Simulation summary

B2 AlPd | PET-MAD (a learned potential that was trained on r²SCAN), at its own relaxed structure and not DFT's | cell volume V 28.42 Å³ | number of atoms in the cell 2
Hg7InS6Cl5 (P-1) | r²SCANh | cell volume V (38 atoms) 992.9 Å³
AlGa2N3 (No. 12) | GGA-PBE | cell volume V (24 atoms) 223.3 Å³
CoMnNi (No. 156) | GGA-PBEsol | cell volume V (Z = 1) 30.59 Å³ | volume per atom 10.20 Å³
LaLuNb2O8 (I-4) | r²SCAN | cell volume V (24 atoms) 311.8 Å³
O8SiSnZn4 (No. 82) | SevenNet-0 (machine-learned potential) | cell volume V 362.2 Å³ | number of atoms in the cell 28 | volume per atom 12.93 Å³
AgP2S6Sc (No. 163) | rev-vdW-DF2 | cell volume V (20 atoms) 420.4 Å³
Os7Si6Ta4 (No. 229) | GGA-PBE | cell volume V 504.9 Å³ | number of formula units Z 2
LaAu (Cmcm) | r²SCAN | cell volume V 221.4 Å³ | number of formula units Z 4 | volume per atom 27.67 Å³
L12 AgPt3 (Pm-3m) | r²SCAN+rVV10 | cell volume V (Z = 1) 62.04 Å³ | volume per atom 15.51 Å³
Ag2GeMgTe4 (No. 121) | r²SCAN | cell volume V 512.0 Å³ | number of atoms in the cell 16 | volume per atom 32.00 Å³
BeHg4S5 (No. 82) | GGA-PBEsol | cell volume V (Z = 2) 451.1 Å³